Calculated properties

With r²SCAN, we obtain for AlB₂N₃ (space group Imm2) a min. optical phonon freq. at Γ (imag. as negative) of 367.7 cm⁻¹, a lattice thermal conductivity at 300 K, averaged over x, y and z of 144.7 W/m-K and a κl,avg (300 K, no isotope scattering) of 154.1 W/m-K.

With GGA-PBEsol, we obtain for AsAuCa (space group P6₃mc) a min. optical phonon freq. at Γ (imag. as negative) of 54.05 cm⁻¹.

With r²SCAN, we obtain for TlSbTeO6 (space group P312) (+2% biaxial strain in the (0001) plane) a min. optical phonon freq. at Γ (imag. as negative) of 46.31 cm⁻¹, an average electronic part of the relative permittivity of 3.633, a directionally averaged long-wavelength refractive index of 1.906 and a Δn (ne − no) of -0.100.

With PET-OMAD-S (machine-learned potential), we obtain for Mo4GaC2As (space group P-6m2) a min. optical phonon freq. at Γ (imag. as negative) of 72.61 cm⁻¹.

With MACE-MPA-0 (machine-learned potential), we obtain for As₂Li₂RbSc (space group P3̄m1) a min. optical phonon freq. at Γ (imag. as negative) of 48.85 cm⁻¹.

Calculations on Al₄Pt (space group R3̄m) with SevenNet-l3i5 (machine-learned potential) yield a min. optical phonon freq. at Γ (imag. as negative) of 54.42 cm⁻¹.

With r²SCAN, we obtain for IrPt₃Rh₄ (space group R3̄m) (under 4.5 GPa) a min. optical phonon freq. at Γ (imag. as negative) of 105.5 cm⁻¹.

Calculations on ordered AlAs₀.₈Sb₀.₂ (space group R3m) (same cell size and shape as Ga₅As₄Sb) with GFN1-xTB (tight binding) yield a min. optical phonon freq. at Γ (imag. as negative) of 27.53 cm⁻¹.